Computed values

wurtzite AlN (P63mc)
functional: vdW-DF2
volume of the conventional unit cell: 43.72 Å³
number of atoms in the cell: 4

Ag$_2$HgGeSe$_4$ (P1)
functional: r2SCAN+rVV10
unit cell volume (8 atoms): 202.6 Å³